Calculated properties

When LaFBr2 [P6_3/mmc, no. 194] (uniaxial strain ε = -1.5% along [11-20]) is calculated with PET-MAD-S 1.6+D3(BJ) (machine-learned potential), the lowest optical phonon at the zone centre (negative if imaginary) is 19.04 cm⁻¹.

We ran r2SCAN+U on CrAcO3 [Pm-3m, no. 221] and found that its mean electron effective mass is 0.85 m_e.

When the (010) surface of Au2ZnAl2 [Pmmn] (8.7 Å film) is calculated with r²SCAN, the surface energy is 1.06 J/m2.

When Ga2S3 [Cm, no. 8] is calculated with r2SCAN+rVV10, the nearest neighbours (Ga–S) is 2.18 Å.

We ran Tersoff (force field) on 51R-SiC [R3m, no. 160] (uniaxial strain ε = +2.4% along [0001]) and found that its energy relative to the unstrained cell is 9.756 meV/atom and its uniaxial stress, positive in tension is 12.73 GPa.

We ran r²SCAN on AgAuZnLa [R3m, no. 160] and found that its density is 9.441 g/cm³, its mean distance to the nearest neighbour is 2.831 Å, its lattice constant a is 4.627 Å, its lattice constant c is 14.49 Å and its mean distance from the Zn site to its 10 nearest neighbours is 2.975 Å.

We ran r²SCAN on Ni2B [I4/mcm] and found that its shear modulus is 114 GPa and its Young's modulus is 300 GPa.

When SnPtSe4 [P2/m, no. 10] is calculated with HSE06 with spin–orbit coupling, the undoped conductivity over relaxation time (best conducting, 600 K) is 0.0052 ×10¹⁸ per Ω m s, the undoped conductivity over relaxation time (best conducting, 900 K) is 0.14 ×10¹⁸ per Ω m s, the undoped conductivity over relaxation time (second, 600 K) is 0.0018 ×10¹⁸ per Ω m s, the undoped conductivity over relaxation time (second, 900 K) is 0.052 ×10¹⁸ per Ω m s, the undoped conductivity over relaxation time (third, 600 K) is 0.0012 ×10¹⁸ per Ω m s and the undoped conductivity over relaxation time (third, 900 K) is 0.041 ×10¹⁸ per Ω m s.

When ZnSb2F12 [P-1, no. 2] is calculated with r2SCAN+rVV10, the volume is 12.7 Å³/atom.

We ran r²SCAN on NiSi64 [P-43m, no. 215] and found that its volume is 19.9 Å³/atom.

When the tetragonal PbTiO3(100)/tetragonal BaTiO3(110) heterointerface, coincidence cell 4 is calculated with r2SCAN+rVV10 with HSE06 band edges, the valence offset (film less substrate) is 1.02 eV and the conduction offset (film less substrate) is 0.592 eV.

We ran r2SCAN+rVV10 on BiMgSr2Sb [Cmc2_1, no. 36] (at 300 kelvin) and found that its lattice thermal conductivity within one 100 nm grain (a) is 1.5 W/(m K), its lattice thermal conductivity within one 100 nm grain (b) is 0.80 W/(m K) and its lattice thermal conductivity within one 100 nm grain (c) is 1.1 W/(m K).